DFT results

PBE0 predicts that a Sc<sub>Hf</sub>-Ta<sub>Hf</sub> pair in o-HfO<sub>2</sub> (Pca2<sub>1</sub>) (remark: some electrons of Sc_Hf–Ta_Hf(-4) may be the host's own; some electrons of Sc_Hf–Ta_Hf(-5) may be the host's own; Sc_Hf–Ta_Hf(-5) may not be converged) has a transition level (5-/4-) above E<sub>v</sub> of 6.11 eV. DD-RSH-CAM gives the V<sub>Se</sub> defect in NaCl-type BaSe (remark: further charges may be stable) a double donor level (+/2+) above E<sub>v</sub> of 2.01 eV, a double donor level (+/2+) below E<sub>c</sub> of 1.43 eV, a donor level (0/+) above E<sub>v</sub> of 3.15 eV and a donor level (0/+) below E<sub>c</sub> of 0.29 eV. HSE06 predicts that the V<sub>Zr</sub> defect in scheelite-type ZrGeO<sub>4</sub> (remark: further charges may be stable) has a triple donor level (2+/3+) above E<sub>v</sub> of 1.04 eV, a triple donor level (2+/3+) below E<sub>c</sub> of 4.74 eV, a double donor level (+/2+) above E<sub>v</sub> of 1.21 eV, a double donor level (+/2+) below E<sub>c</sub> of 4.56 eV, a donor level (0/+) above E<sub>v</sub> of 1.35 eV and a donor level (0/+) below E<sub>c</sub> of 4.43 eV. HSE06 predicts that the V<sub>Mo</sub> defect in WMoSe<sub>4</sub> (P-6m2) has a donor level (0/+) above E<sub>v</sub> of 0.03 eV, a donor level (0/+) below E<sub>c</sub> of 1.39 eV, an acceptor level (-/0) above E<sub>v</sub> of 0.37 eV, an acceptor level (-/0) below E<sub>c</sub> of 1.05 eV, a double acceptor level (2-/-) above E<sub>v</sub> of 1.02 eV and a double acceptor level (2-/-) below E<sub>c</sub> of 0.40 eV.